RbK2RhCl6 in Pmmn by r2SCAN+rVV10 -> V<sub>zz</sub>(Rb) 2.36 ×10²¹ V/m², (V<sub>xx</sub> − V<sub>yy</sub>)/V<sub>zz</sub> at the Rb site 0.89, modulus of the rubidium nuclear quadrupole coupling e²Qq/h 7.62 MHz, highest Rb NQR frequency 4.29 MHz, V<sub>zz</sub>(K) 1.10 ×10²¹ V/m², (V<sub>xx</sub> − V<sub>yy</sub>)/V<sub>zz</sub> at the K site 0.73
Cs<sub>3</sub>Mn<sub>2</sub>Br<sub>2</sub>Cl<sub>5</sub> in I4/mmm by r2SCAN+U+rVV10 -> average volume of cesium atoms by Bader partitioning 36.1 Å3, average volume of manganese atoms by Bader partitioning 11.6 Å3, average volume of bromine atoms by Bader partitioning 41.7 Å3, average volume of chlorine atoms by Bader partitioning 28.7 Å3
ScMgPd<sub>4</sub>In<sub>2</sub> in R-3m by r²SCAN -> average volume of scandium atoms by Bader partitioning 10.3 Å3, average volume of magnesium atoms by Bader partitioning 5.7 Å3, average volume of palladium atoms by Bader partitioning 21.3 Å3, average volume of indium atoms by Bader partitioning 17.6 Å3
MgGa<sub>2</sub>O<sub>4</sub> in Imma by r²SCAN -> cell volume per atom 10 Å³ per atom
BiTiS2 in R-3m by r²SCAN -> total DOS at the Fermi energy calculated with SOC 0.51 per eV per atom
MgRh<sub>6</sub>B<sub>5</sub> in C2/m by r²SCAN -> bare intraband plasma frequency ħω_p 3.14 eV, minimum principal-axis bare plasma energy ħω_p,min 2.49 eV, lowest-energy plasmon 13.09 eV, solar energy absorption of an opaque layer 50 %, luminous transmittance of a 10 nm thick film 25 %, width of the hyperbolic region 0.00 eV
La<sub>5</sub>ScMg<sub>2</sub> in I4/mmm by r²SCAN -> density of states at the Fermi level 1.19 per eV per atom
ordered Hf<sub>0.75</sub>Ti<sub>0.25</sub>Se<sub>2</sub> in R-3m by r2SCAN+rVV10 shifted to the HSE06 gap -> calculated absorption onset energy minus bandgap 0.09 eV, direct-transition absorption onset at α = 10 × 10⁴ cm⁻¹ 1.79 eV, absorption coefficient at 589 nm from direct transitions 21 per μm, photovoltaic efficiency limit of a 0.5 μm film from direct optical transitions 21.0 %